DFT results

monoclinic Mg3O5Zn2 (C2/m, no. 12) was studied in MACE-MPA-0 (machine-learned potential), where its volume of the unit cell equals 196.8 Å³ and its number of formula units Z equals 2. tetragonal CdMgTe2 (P-4m2, no. 115) was studied in DFT-PBEsol, where its volume of the unit cell equals 135.2 Å³ and its number of formula units Z equals 1. triclinic La3S8Y (P1, no. 1) was studied in DFT-PBEsol, where its volume of the unit cell (12 atoms) equals 291.4 Å³. Within r2SCAN+rVV10, orthorhombic NiRb2Sb2 (Cmcm, no. 63) is found to have a volume of the unit cell of 664.4 Å³ and a number of atoms in the cell of 20. Within PET-OMat-S (machine-learned potential), monoclinic Ge3Pt4Si (Pm, no. 6) is found to have a volume of the unit cell of 147.4 Å³ and a number of formula units Z of 1. Within DFT-r2SCAN, hexagonal Nb3Si3V2 (P6_3/mcm, no. 193) is found to have a volume of the unit cell (16 atoms) of 235.4 Å³. orthorhombic BiErO9W2 (Pnma, no. 62) was studied in DFT-r2SCAN, where its volume of the unit cell equals 705.6 Å³ and its number of formula units Z equals 4. tetragonal Al6Sr (P4/mmm, no. 123) was studied in MACE-MPA-0 (machine-learned potential), where its volume of the unit cell (Z = 1) equals 153.3 Å³. Ce2Cu2Cd (Immm) was studied in DFT-PBEsol, where its volume of the unit cell (Z = 2) equals 206.5 Å³. Within PET-OMAD-S (machine-learned potential), orthorhombic ordered Ti0.5Hf0.5Si2 (F222, no. 22) is found to have a volume of the unit cell (24 atoms) of 357.2 Å³. Within r2SCANh, InGaF4 (Pnma) is found to have a volume of the unit cell of 345.1 Å³ and a number of atoms in the cell of 24. Hf6Co16Ge7 (Fm-3m) was studied in r2SCAN+rVV10, where its volume of the unit cell (116 atoms) equals 1505 Å³. Within HISS+SOC, monoclinic InZn (C2/m, no. 12) is found to have a volume of the unit cell of 82.56 Å³ and a number of atoms in the cell of 4. Within r2SCAN+rVV10, monoclinic AuCl12Pb5 (C2/m, no. 12) is found to have a volume of the unit cell (Z = 2) of 1063 Å³ and a volume per atom of 29.54 Å³. Within DFT-r2SCAN, HfIn2F8 (C2/m) is found to have a volume of the unit cell (Z = 2) of 381.1 Å³. Within DFT-r2SCAN, tetragonal MoTa3W2 (P4/mmm, no. 123) is found to have a volume of the unit cell of 100.4 Å³, a number of formula units Z of 1 and a volume per atom of 16.73 Å³. tetragonal Cu2La2S5 (P4_2/m, no. 84) was studied in DFT-HSE06, where its volume of the unit cell equals 399.2 Å³, its number of atoms in the cell equals 18 and its volume per atom equals 22.18 Å³. orthorhombic AsBiFe2O6 (Cmc2_1, no. 36) was studied in PBE+U, where its volume of the unit cell (Z = 4) equals 557.2 Å³ and its volume per atom equals 13.93 Å³. Within r2SCAN+rVV10, orthorhombic Ag2NbP2S8 (Pnma, no. 62) is found to have a volume of the unit cell (Z = 8) of 2184 Å³. Within DFT-r2SCAN, hexagonal B4P3Ta2V3 (P-6m2, no. 187) is found to have a volume of the unit cell (12 atoms) of 133.8 Å³. Within GFN1-xTB (tight binding), orthorhombic silver tetrabromomercurate (Fmm2, no. 42) is found to have a volume of the unit cell (Z = 4) of 962.2 Å³ and a volume per atom of 34.36 Å³. Within DFT-r2SCAN, monoclinic cobalt phosphoselenide (P2_1/c, no. 14) is found to have a volume of the unit cell (12 atoms) of 178.2 Å³. Within DFT-PBEsol, tetragonal HfPt7 (I4/mmm, no. 139) is found to have a volume of the unit cell of 247.2 Å³ and a number of atoms in the cell of 16. Within DFT-PBE, cubic LaAlO3 (Pm-3m) is found to have a volume of the unit cell of 55.72 Å³ and a number of formula units Z of 1. orthorhombic BaCa2Zn2 (Cmmm, no. 65) was studied in DFT-r2SCAN, where its volume of the unit cell equals 335.2 Å³, its number of formula units Z equals 2 and its volume per atom equals 33.52 Å³. Within DFT-PBEsol, Cu2CdSnSe3Te (Amm2) is found to have a volume of the unit cell (Z = 4) of 811.4 Å³ and a volume per atom of 25.36 Å³. ZrSi5Ge6 (P3m1) was studied in DFT-PBEsol, where its volume of the unit cell (Z = 1) equals 269.2 Å³ and its volume per atom equals 22.44 Å³. Within SevenNet-l3i5 (machine-learned potential), trigonal F6Na2Pd (P-3m1, no. 164) is found to have a volume of the unit cell (Z = 1) of 117.5 Å³. orthorhombic silicon diselenide (Ibam, no. 72) was studied in PBE+D3(BJ), where its volume of the unit cell (Z = 4) equals 324.5 Å³ and its volume per atom equals 27.04 Å³. tetragonal Cl4Na2Pb (I4/mmm, no. 139) was studied in r2SCAN+rVV10, where its volume of the unit cell equals 368.3 Å³ and its number of atoms in the cell equals 14. cubic cesium hexachlororuthenate (Fm-3m, no. 225) was studied in r2SCAN+rVV10, where its volume of the unit cell equals 1035 Å³ and its number of formula units Z equals 4. CsAlI4 (Pnma) was studied in HSEsol, where its volume of the unit cell equals 1130 Å³ and its number of atoms in the cell equals 24.